Simulation summary

CaBa₂B₂S₆ [C2/m] by r2SCAN meta-GGA → heat capacity at constant volume (50 K) 80 J/(mol K), heat capacity at constant volume (100 K) 147 J/(mol K), heat capacity at constant volume (200 K) 205 J/(mol K), heat capacity at constant volume (298 K) 230 J/(mol K), heat capacity at constant volume (600 K) 260 J/(mol K), heat capacity at constant volume (1000 K) 268 J/(mol K)
NiCo₃ [P6₃/mmc], -0.8% uniaxial strain along [1-100] by PBEsol+DMFT → Sommerfeld coefficient 83.36 mJ/(mol K²)
H₃PO₄ [P2₁/c] by r²SCAN+rVV10 → heat capacity at constant volume (50 K) 20.0 J/(mol K), heat capacity at constant volume (100 K) 40.0 J/(mol K), heat capacity at constant volume (200 K) 69.6 J/(mol K), heat capacity at constant volume (298 K) 94.4 J/(mol K), heat capacity at constant volume (600 K) 140.8 J/(mol K), heat capacity at constant volume (1000 K) 165.6 J/(mol K) [measured: heat capacity = 25.35 cal/(mol K) (single crystal, 298.16 K, calorimetry)]
Ti₄WC₅ [I4/m] by PBEsol+DMFT → Sommerfeld coefficient 6.82 mJ/(mol K²)
Ba2PdPtSn4 [Amm2] by r2SCAN meta-GGA → E above hull 2 meV atom⁻¹, E_coh 4.14 eV atom⁻¹, density of states at the Fermi level 0.35 per eV per atom, γ_bare 6.64 mJ/(mol K²), volumetric mass density 7.88 g/cm3, energy of formation including the spin-orbit interaction -0.773 eV atom⁻¹
zinc-blende MgSe [F-43m], at 1 GPa by r2SCAN meta-GGA → direction-averaged CLTE at room temperature 4.451 10⁻⁶/K, heat-capacity-weighted average of the mode Grüneisen parameters at room temperature 0.494, heat capacity at room temperature under constant pressure 45.70 J/(mol K), entropy (298.15 K) 63.60 J/(mol K) [measured: MgSe (phase not stated) at ambient pressure: standard entropy = 62.8 J/(mol K) (298 K); MgSe (rock salt, Fm-3m) at ambient pressure: heat capacity = 47.98 J/(mol K) (298 K)]
Ti2N [P-3m1] by r2SCAN meta-GGA → E above hull 31 meV atom⁻¹, E_coh 6.15 eV atom⁻¹, density of states at the Fermi level 0.75 per eV per atom, γ_bare 5.34 mJ/(mol K²), volumetric mass density 4.93 g/cm3 [measured: Ti2N (P42/mnm): density = 4.91 g/cm³ (X-ray density)]
BePt₇TiSi [I4mm] by a learned potential, harmonic, at constant volume, without any electrons' part, on a structure that the potential relaxed and DFT didn't → MLIP harmonic CV(298 K) 227 J/(mol K)